First-principles data

Formula & Space group & Functional & Remark & Result \\
\hline
C2/c clinoferrosilite (FeSiO3) & - & PET-OMat-S (machine-learned potential) & - & conventional cell volume (40 atoms) 471.9 Å³; volume per atom 11.80 Å³ \\
L12 LaSn3 & Pm-3m & PET-OMAD-S (machine-learned potential) & - & conventional cell volume (4 atoms) 106.4 Å³ \\
ZrSnSe4 & Cmmm & r²SCAN & - & conventional cell volume (12 atoms) 325.0 Å³ \\
ZrHf2Se4Te2 & P3m1 & r2SCAN+rVV10+SOC & - & conventional cell volume (Z = 1) 244.0 Å³; volume per atom 27.11 Å³ \\
Nb20Ge14C & P-31m & r²SCAN & - & conventional cell volume (35 atoms) 571.5 Å³; volume per atom 16.33 Å³ \\
CaMg3Se4 & Cm & MACE-MPA-0 (machine-learned potential) & - & conventional cell volume (16 atoms) 466.5 Å³ \\
NiCu2Sn4 & C2/m & PET-OMat-S (machine-learned potential) & - & conventional cell volume 271.9 Å³; number of atoms in the cell 14 \\
Am6HfO12 & R-3 & r²SCAN & - & conventional cell volume (hexagonal axes, Z = 3) 829.9 Å³ \\
Ba2MgFeO6 & Fm-3m & r2SCAN+U & - & conventional cell volume 507.2 Å³; number of atoms in the cell 40 \\
CoCrO2(OH)2 & Fdd2 & r2SCAN+U & - & conventional cell volume (64 atoms) 472.3 Å³ \\
L21 TiFe2Al & - & LDA & - & conventional cell volume 184.9 Å³; number of formula units Z 4 \\
cotunnite-type PbBr2 & - & rev-vdW-DF2 & - & conventional cell volume (12 atoms) 367.1 Å³; volume per atom 30.59 Å³ \\
PdZn4 & Immm & BEEF-vdW & - & conventional cell volume 152.2 Å³; number of atoms in the cell 10 \\
PbGePAs & R3m & LDA & - & conventional cell volume (hexagonal axes) 332.1 Å³; number of atoms in the cell 12 \\
YbPd2Pt & P4/mmm & SCAN & - & conventional cell volume (4 atoms) 63.62 Å³ \\
VAg2As2 & R-3m & r2SCAN+rVV10 & - & conventional cell volume (hexagonal axes) 267.8 Å³; number of atoms in the cell 15 \\
body-centered cubic Nb & - & GGA-PBEsol & - & conventional cell volume (2 atoms) 34.97 Å³ \\
Tl5InS4 & C2/m & r2SCAN+rVV10 & - & conventional cell volume 548.1 Å³; number of formula units Z 2 \\
CsRbHOI & Cm & r²SCAN & - & conventional cell volume 330.1 Å³; number of atoms in the cell 10 \\
BaPd(TeO3)2 & C2/m & r2SCANh & - & conventional cell volume (Z = 2) 366.4 Å³ \\
TlVF8 & Amm2 & GGA-PBEsol & - & conventional cell volume 270.5 Å³; number of formula units Z 2; volume per atom 13.52 Å³ \\
rhombohedral ZnIn2S4 & R3m & rev-vdW-DF2 & - & conventional cell volume (hexagonal axes, 21 atoms) 485.6 Å³ \\
La7CoAu2 & C2/c & r²SCAN & - & conventional cell volume 1165 Å³; number of atoms in the cell 40 \\
NbAl3 & P63/mmc & PET-OMat-S (machine-learned potential) & - & conventional cell volume 128.7 Å³; number of atoms in the cell 8 \\
rock-salt NaBr & Fm-3m & GGA-PBEsol & - & conventional cell volume 208.6 Å³; number of formula units Z 4; volume per atom 26.07 Å³ \\
Fe2CoGe & P4/mmm & HSE03 & doubtful & conventional cell volume 51.55 Å³; number of atoms in the cell 4 \\
Sn2GeSi & C2/m & LDA & - & conventional cell volume 419.3 Å³; number of atoms in the cell 16 \\
Ca2RhSi & Pmc21 & r²SCAN & - & conventional cell volume 192.1 Å³; number of atoms in the cell 8 \\
Fe3Co10Pt & P3m1 & SevenNet-l3i5 (machine-learned potential) & - & conventional cell volume 156.0 Å³; number of atoms in the cell 14 \\
HfV2Rh9 & P-3m1 & optPBE-vdW & - & conventional cell volume 172.6 Å³; number of formula units Z 1 \\
HfTiMnAu & P4mm & HSE & - & conventional cell volume (4 atoms) 65.04 Å³ \\
Fe3Pt3Sb2As & P-6 & GGA-PBEsol & - & conventional cell volume (9 atoms) 153.4 Å³ \\